First-principles data

MgZr3C in Cmcm
functional: DFT (r2SCAN)
volume-specific absorption cross-section σ_abs/V of a small sphere in H₂O (400–700 nm): 18 μm²/μm³
volume-specific absorption cross-section σ_abs/V of a small sphere in H₂O (700–1350 nm): 6.0 μm²/μm³

Ca2MgPt3Si4 in P-4m2
functional: DFT (r2SCAN)
volume-specific absorption cross-section σ_abs/V of a small sphere in H₂O (400–700 nm): 30 μm²/μm³
volume-specific absorption cross-section σ_abs/V of a small sphere in H₂O (700–1350 nm): 5.9 μm²/μm³